{"compound": "Hf2ZrMoN4", "space_group": "P4mm", "method": "DFT-PBE", "unit cell volume [Å³]": 91.81, "number of atoms in the cell": 8}
{"compound": "AuSnSb", "space_group": "P4_222", "method": "optPBE-vdW", "cell volume V (12 atoms) [Å³]": 325.8}
{"compound": "NiTeO4", "space_group": "P2/c", "method": "DFT-r2SCAN", "volume of the unit cell (Z = 2) [Å³]": 129.0}
{"compound": "AgHg3", "space_group": "Pm-3m", "method": "DFT-r2SCAN", "cell volume V [Å³]": 87.56, "number of formula units Z": 1, "volume per atom [Å³]": 21.89}